crystal & space group & functional & result \\
\hline
cubic Cu$_{6}$GaO$_{8}$Br & Fm$\bar{3}$m, #225 & r2SCAN meta-GGA & EFG V$_{zz}$ (O) -8.49 ×10²¹ V/m²; oxygen electric field gradient (EFG) asymmetry parameter 0.28; modulus of the oxygen nuclear quadrupole coupling e²Qq/h 5.26 MHz; position of the highest-frequency peak in the oxygen NQR spectrum 1.55 MHz \\
rhombohedral Y$_{3}$RhZn$_{8}$ & R3m, #160 & r2SCAN meta-GGA & EFG V$_{zz}$ (Rh) 2.02 ×10²¹ V/m²; rhodium electric field gradient (EFG) asymmetry parameter 0.00 \\
monoclinic FrRbVS$_{3}$ & C2/m, #12 & r2SCAN+rVV10 & EFG V$_{zz}$ (V) 5.59 ×10²¹ V/m²; vanadium electric field gradient (EFG) asymmetry parameter 0.62; modulus of the vanadium nuclear quadrupole coupling e²Qq/h 7.03 MHz; position of the highest-frequency peak in the vanadium NQR spectrum 1.45 MHz \\
triclinic Ag$_{3}$HgVO$_{4}$ & P1, #1 & r2SCAN+U & EFG V$_{zz}$ (V) 0.71 ×10²¹ V/m²; vanadium electric field gradient (EFG) asymmetry parameter 0.42; modulus of the vanadium nuclear quadrupole coupling e²Qq/h 0.893 MHz; position of the highest-frequency peak in the vanadium NQR spectrum 0.188 MHz \\